{"formula": "Zn6Ga12Al", "sg": "R-3", "xc": "DFT-r2SCAN", "abs. cross section per particle volume (small sphere in water, 400–700 nm) [μm²/μm³]": 6.0, "abs. cross section per particle volume (small sphere in water, 700–1350 nm) [μm²/μm³]": 1.3}
{"formula": "TiMnAs", "sg": "No. 62", "xc": "DFT-r2SCAN", "fractional change in magnetic moment per fractional change in volume": 2.33, "bulk modulus [GPa]": 113}
{"formula": "beta-cristobalite SiO2", "sg": "I-42d", "measured": "a = 5.07, c = 7.17 Å (β-cristobalite); SiO2 (amorphous, fused quartz): density = 2200 kg/m³ (298 K)", "xc": "DFT-HSE06", "lattice constant a [Å]": 5.034, "c-axis length [Å]": 7.333, "theoretical density [g/cm^3]": 2.147, "mean NN distance [Å]": 1.609, "minimum first-shell distance around Si [Å]": 1.609, "first-shell Si bond distance (max.) [Å]": 1.609}
{"formula": "Y2Sc2Sn2C", "sg": "I4/mmm", "xc": "DFT-r2SCAN", "4d-projected local density of states at the Fermi level per eV per yttrium atom": 0.083, "3d-projected local density of states at the Fermi level per eV per scandium atom": 0.042, "5s-projected local density of states at the Fermi level per eV per tin atom": 0.001, "5p-projected local density of states at the Fermi level per eV per tin atom": 0.012, "2p-projected local density of states at the Fermi level per eV per carbon atom": 0.005}
{"formula": "CaFeAgP", "sg": "No. 129", "xc": "DFT-r2SCAN", "remark": "With all its spins parallel, the crystal lies 80 meV per spin above this order in r2SCAN, which is far less than in the model. So its spins don't follow the model, and none of these values can be relied on", "Néel point [K]": 419, "magnetic ordering temperature in the mean-field approximation [K]": 694, "ΘCW [K]": -773, "width of the magnon spectrum [meV]": 359, "spin-wave velocity vsw (maximum) [km s⁻¹]": 100}
{"formula": "AuCu5", "sg": "Pmmn", "case": "-0.75% uniaxial strain along [001]", "xc": "DFT-r2SCAN", "first-shell Au bond distance (max.) [Å]": 2.646, "average lateral strain [%]": 0.273}
{"formula": "Ca2AgAtO6", "sg": "No. 146", "xc": "DFT-r2SCAN", "absorptive part of the interband relative permittivity at 3 eV": 1.8, "absorptive part of the interband relative permittivity at 5 eV": 1.3}
{"formula": "Ba2NF(0001) [R-3m]/Ca4As2O(101) [I4/mmm]", "xc": "r2SCAN+rVV10", "ideal work of separation [J/m^2]": 1.04, "smallest cross-interface atomic separation [Å]": 2.17, "interface dipole (ID) [eV]": -0.14}
{"formula": "CrPd6Te", "sg": "No. 123", "xc": "DFT-r2SCAN", "modulus of rigidity (G) [GPa]": 42.9, "E [GPa]": 118, "ν": 0.37, "theoretical density [g/cm^3]": 10.8, "bulk modulus [GPa]": 156, "A^U": 0.63}
{"formula": "MoNi7", "sg": "Fm-3m", "xc": "r2SCAN-L", "magnetic moment per atom [μ_B/atom]": 0.2}
{"formula": "FrPaBr6", "sg": "No. 166", "xc": "r2SCAN+rVV10", "mh* (ab plane) [mₑ]": 2.3, "effective mass of holes in the c direction [mₑ]": 1.9}
{"formula": "Hf5N2", "sg": "No. 15", "xc": "DFT-r2SCAN", "magnetic moment per atom [μ_B/atom]": 0.0}
{"formula": "MgCdSSe", "sg": "No. 160", "xc": "DFT-r2SCAN", "remark": "doubtful: the differences between the cells may be largely numerical noise or rounding", "minimum optical phonon frequency ω_min at the Γ point (imaginary modes negative) [cm⁻¹]": 59.12}
{"formula": "NbRh5Pt6", "sg": "Immm", "xc": "DFT-r2SCAN", "plasma frequency [eV]": 4.24, "Fermi-surface rms average of vF [×10⁵ m/s]": 2.88, "product of electrical resistivity ρ and carrier mean free path λ [×10⁻¹⁶ Ω m²]": 8.73, "ωp,min [eV]": 3.96, "largest intraband plasma frequency [eV]": 4.65, "best-axis ρλ [×10⁻¹⁶ Ω m²]": 7.24}
{"formula": "SrHfO3/LaInO3 on SrHfO3(001)", "xc": "a dielectric-dependent hybrid + spin-orbit coupling", "remark": "this method failed a lab check: barrier for electrons", "conduction band offset of LaInO3 with respect to SrHfO3 [eV]": -0.958}
{"formula": "Ta5Re", "sg": "P4/mmm", "xc": "SevenNet-l3i5 (machine-learned potential)", "minimum optical phonon frequency ω_min at the Γ point (imaginary modes negative) [cm⁻¹]": 58.93}
{"formula": "Heusler Rh2MnSn", "sg": "Fm-3m", "case": "(111) surface, ending in half a plane of Mn over Rh", "xc": "DFT-r2SCAN", "isotropic surface stress f (tensile positive) [N/m]": 1.0}
{"formula": "Ca2Zn3STe4", "sg": "No. 160", "xc": "MACE-MPA-0 (machine-learned potential)", "minimum optical phonon frequency ω_min at the Γ point (imaginary modes negative) [cm⁻¹]": 21.85}
{"formula": "LiIrSe2", "sg": "No. 164", "case": "at 4 gigapascals", "xc": "DFT (LDA)", "V/N [A^3/atom]": 16}
{"formula": "HfPd2Au2", "sg": "No. 12", "xc": "DFT-r2SCAN", "elastic stiffness C46 [GPa]": 2.5}
{"formula": "RhAsO4", "sg": "I41md", "xc": "DFT-r2SCAN", "Vzz at the Rh nucleus [×10²¹ V/m²]": 7.09, "EFG asymmetry parameter η at the Rh site": 0.51, "Vzz at the As nucleus [×10²¹ V/m²]": 10.6, "EFG asymmetry parameter η at the As site": 0.30, "As NQCC (absolute value) [MHz]": 79.4, "highest zero-field quadrupole resonance frequency of the As nuclei [MHz]": 40.3}
{"formula": "Ti0.875V0.125O2", "sg": "Pbca", "case": "random alloy", "xc": "DFT-r2SCAN", "formation energy [eV/atom]": -3.2}
{"formula": "Sr2CdBr6", "sg": "P21/c", "xc": "r2SCAN+rVV10", "theoretical density [g/cm^3]": 4.69, "energy relative to competing phases [meV atom⁻¹]": 7, "E_coh [eV/atom]": 3.53}
{"formula": "SnVO(PO4)", "sg": "No. 2", "xc": "r2SCAN+U", "elastic stiffness C11 [GPa]": 152, "elastic stiffness C12 [GPa]": 41.9, "elastic stiffness C13 [GPa]": 52.4, "elastic stiffness C22 [GPa]": 206, "elastic stiffness C23 [GPa]": 31.4, "elastic stiffness C33 [GPa]": 146}